First-principles data

Q: What does r2SCAN meta-GGA give for Y5CuAu4 in P4/mmm?
A: The stiffness coefficient c11 is 136 GPa, the stiffness coefficient c12 is 67.0 GPa, the stiffness coefficient c13 is 67.1 GPa, the stiffness coefficient c33 is 137 GPa, the stiffness coefficient c44 is 35.1 GPa and the stiffness coefficient c66 is 35.2 GPa.

Q: What does r2SCAN+rVV10 give for C12H32Se2Si4 in P-1?
A: The stiffness coefficient c45 is -1.1 GPa, the stiffness coefficient c46 is -1.0 GPa and the stiffness coefficient c56 is -0.2 GPa.

Q: What does r2SCAN meta-GGA give for La3Ir2PtZn3 in P-62m?
A: The stiffness coefficient c11 is 117 GPa, the stiffness coefficient c12 is 76.0 GPa, the stiffness coefficient c13 is 83.0 GPa, the stiffness coefficient c33 is 153 GPa and the stiffness coefficient c44 is 43.1 GPa.

Q: What does r2SCAN+U give for Ni2V2O7 in C2/m?
A: The stiffness coefficient c46 is 3.1 GPa.

Task: estimate the r2SCAN+rVV10 result for Y3GaTe6 in Cmc21.
Answer: stiffness coefficient c11 93.6 GPa, stiffness coefficient c12 28.3 GPa, stiffness coefficient c13 27.2 GPa, stiffness coefficient c22 78.6 GPa, stiffness coefficient c23 20.7 GPa and stiffness coefficient c33 86.3 GPa

Task: estimate the r2SCAN meta-GGA result for EuPd in Cmcm.
Answer: stiffness coefficient c11 76.2 GPa, stiffness coefficient c12 34.8 GPa, stiffness coefficient c13 46.0 GPa, stiffness coefficient c22 85.0 GPa, stiffness coefficient c23 46.7 GPa and stiffness coefficient c33 80.0 GPa

Q: What does r2SCAN meta-GGA give for Cu2HgGeSe2S2 in C2?
A: The stiffness coefficient c44 is 37.7 GPa, the stiffness coefficient c55 is 22.5 GPa, the stiffness coefficient c66 is 38.0 GPa, the stiffness coefficient c15 is -11.3 GPa, the stiffness coefficient c25 is 0.0 GPa and the stiffness coefficient c35 is 7.1 GPa.

Q: What does r2SCAN+rVV10 give for C8H8N2S in P-1?
A: The stiffness coefficient c24 is -0.9 GPa, the stiffness coefficient c25 is 1.8 GPa, the stiffness coefficient c26 is 0.8 GPa, the stiffness coefficient c34 is -2.8 GPa, the stiffness coefficient c35 is 2.2 GPa and the stiffness coefficient c36 is -2.9 GPa.

Q: What does r2SCAN+rVV10 give for C4H5O4NS in P-1?
A: The stiffness coefficient c45 is 3.0 GPa, the stiffness coefficient c46 is -1.6 GPa and the stiffness coefficient c56 is 0.3 GPa.

Task: estimate the r2SCAN meta-GGA result for orthorhombic perovskite NaMgH3.
Answer: stiffness coefficient c44 35.9 GPa, stiffness coefficient c55 25.3 GPa and stiffness coefficient c66 37.5 GPa

Q: What does r2SCAN+rVV10 give for GaBr3 in P21/c?
A: The stiffness coefficient c44 is 9.8 GPa, the stiffness coefficient c55 is 7.6 GPa, the stiffness coefficient c66 is 7.5 GPa, the stiffness coefficient c15 is -0.9 GPa, the stiffness coefficient c25 is -0.7 GPa and the stiffness coefficient c35 is 2.2 GPa.

Task: estimate the r2SCAN meta-GGA result for Sm2CdGe2 in P4/mbm.
Answer: stiffness coefficient c11 111 GPa, stiffness coefficient c12 55.4 GPa, stiffness coefficient c13 59.2 GPa, stiffness coefficient c33 130 GPa, stiffness coefficient c44 73.6 GPa and stiffness coefficient c66 57.3 GPa

Task: estimate the r2SCAN+rVV10 result for C16H12N2O5Zn in P21.
Answer: stiffness coefficient c11 23.6 GPa, stiffness coefficient c12 2.8 GPa, stiffness coefficient c13 18.2 GPa, stiffness coefficient c22 20.6 GPa, stiffness coefficient c23 12.7 GPa and stiffness coefficient c33 36.8 GPa

Q: What does r2SCAN+rVV10 give for Y6Pt2Te3S in C2/m?
A: The stiffness coefficient c46 is 12.6 GPa.

Q: What does r2SCAN meta-GGA give for Ti2O(PO4)2 in C2/m?
A: The stiffness coefficient c46 is -1.4 GPa.

Task: estimate the r2SCAN meta-GGA result for HoCoGa in Pnma.
Answer: stiffness coefficient c44 47.5 GPa, stiffness coefficient c55 52.1 GPa and stiffness coefficient c66 52.0 GPa